formula	space group	case	functional	ΘD (elastic) [K]
Rb2CdZrO4	I-4	-	PBEsol	196.8
ZnCoPd₆ intermetallic	#187	1 + 1 superlattice	SevenNet-l3i5 (machine-learned potential)	259.3
Cd₂Sn₂P₃Sb	#5	-	PBEsol	247.2
ZnIn₂SnO₆ (zinc indium tin oxide)	#148	-	PBEsol	416.8
In₂Al₂PSb₂As	#5	-	PET-OMAD-S (machine-learned potential)	259.6
Ag₂Zn₂AlGaSe₆	#1	-	PBEsol	233.5
MgHg2Zn2S5	R3m	-	PBEsol	232.8
BaPbTe₂ (barium lead telluride)	#166	-	PBEsol	170.8
FrRbK₂Br₄ (francium rubidium potassium bromide)	#10	-	PET-MAD-S 1.6 (machine-learned potential)	134.8
Ta₄Fe₂NiPtSn₄	#82	-	PBEsol	332.2
ScPdIn2	Cmcm	-	PBEsol	261.8
ZrTiSi₂ (zirconium titanium silicide)	#26	-	PBEsol	577.2